Simulation summary

1. Zn$_3$STe$_2$ (C222), -2.25% biaxial strain in the (001) plane, other dimensions held: r²SCAN calculated min. direct gap 1.012 eV
2. Ga$_7$AlTe$_3$Se$_5$ (P3m1): r²SCAN calculated min. direct gap 1.040 eV
3. Zn$_4$Te$_3$S (Amm2): SCAN calculated min. direct gap 0.983 eV
4. dehydroxylated pyrophyllite (Al2Si4O11) (P-1), +2.25% biaxial strain in the (001) plane, other dimensions held: evGW@r²SCAN calculated min. direct gap 8.270 eV
5. MgZn$_3$SeTe$_3$(010) slab (Cm), 10.7 Å film: HISS calculated min. direct gap 3.056 eV
6. Ge5SSeTe3 (No. 8), (001) plane strained biaxially by +2%, remaining dimensions unchanged: HSE06 calculated min. direct gap 1.086 eV, E(ε) − E(0) 4.794 meV/atom, average in-plane normal stress (+ tensile, − compressive) 1.443 GPa
7. SiS$_2$ (Ibam), at 6 GPa: HSE06+D3(BJ) calculated min. direct gap 3.641 eV
8. Cs2KAlCl6 (Fm-3m, no. 225), keeping the Cs2KScCl6 lattice: HSE06 calculated min. direct gap 5.713 eV
9. CaGe$_4$O$_9$ (C2), +1% biaxial strain in the (010) plane: HSEsol calculated min. direct gap 4.958 eV
10. Sn$_2$GeSSe$_5$ (P3m1), +3.6% shear strain between [11-20] and [1-100]: r²SCAN50 calculated min. direct gap 2.999 eV
11. Zn$_2$Al$_2$SiGeO$_8$F$_2$ (C2): DD-PBE0 calculated min. direct gap 6.695 eV
12. C$_7$H$_6$ClNO$_2$ (P$\bar{1}$), at 6 GPa: HSE06+D3 calculated min. direct gap 4.281 eV, harmonic average of the effective mass of holes over crystal directions 2.982 mₑ
13. Y3Sc2InN6 (C2/m), +1.2% uniaxial strain along [010]: HSE06 calculated min. direct gap 1.710 eV
14. Cs$_2$Rb$_2$BeAsP (R3m), +2.25% biaxial strain in the (0001) plane, other dimensions held: HSE06 calculated min. direct gap 1.496 eV
15. InAl$_4$As$_4$Sb (I$\bar{4}$m2), at 4 GPa: vdW-DF-cx calculated min. direct gap 1.073 eV
16. Pb$_6$S$_2$SeTe$_3$ (C2/m), +1.5% biaxial strain in the (001) plane: MN12-SX calculated min. direct gap 1.356 eV, median optical excitation energy 3.068 eV
17. Na$_5$H$_4$F (R$\bar{3}$m), -1% biaxial strain in the (0001) plane: HSE06 calculated min. direct gap 5.487 eV, E(ε) − E(0) 0.655 meV/atom, average in-plane normal stress (+ tensile, − compressive) -0.707 GPa
18. Mg$_2$ZnHgSe$_4$ (Cm): HSE06 calculated min. direct gap 1.979 eV
19. YTeBr (Pmmn), +2% biaxial strain in the (001) plane, other dimensions held: r²SCAN+D3(BJ) calculated min. direct gap 1.977 eV
20. Rb$_2$AgRhF$_6$ (Fm$\bar{3}$m): r²SCAN calculated min. direct gap 2.006 eV
21. W$_3$MoO$_{12}$ (I4mm), -2.4% uniaxial strain along [100]: GW (G0W0 from r²SCAN) calculated min. direct gap 1.145 eV, median optical excitation energy 5.676 eV
22. Ge2SiN4 (Fd-3m): HSE06@PBE calculated min. direct gap 2.939 eV
23. Zn2SiO4 (I-42m), at 12 GPa: HSE06 calculated min. direct gap 5.534 eV; vs experiment: Zn2SiO4 (willemite, R-3) at ambient pressure: band gap = 5.4 eV
24. WHf$_2$O$_6$ (C2): MN15-L calculated min. direct gap 1.204 eV
25. CsInTe$_2$ (Ama2): HSE06 calculated min. direct gap 2.370 eV
26. C$_{16}$H$_8$N$_2$ (P$\bar{1}$): r²SCANh calculated min. direct gap 2.236 eV
27. calcite-type CdCO$_3$, at 6 GPa: HSE06 calculated min. direct gap 5.556 eV
28. Tl$_2$Ga$_2$S$_3$Te (P3m1): TM calculated min. direct gap 0.375 eV
29. ZnZrF$_6$ (R$\bar{3}$): AM05 calculated min. direct gap 6.304 eV
30. GeS2 (I-42d), -1.2% biaxial strain in the (110) plane: HISS calculated min. direct gap 4.609 eV, E(ε) − E(0) 1.100 meV/atom, average in-plane normal stress (+ tensile, − compressive) -0.614 GPa
31. AlB2PAs2 (Imm2), +2% uniaxial strain along [010]: GW (G0W0 from PBE) calculated min. direct gap 1.812 eV
32. MgYGaO4 (Imma): HISS calculated min. direct gap 5.348 eV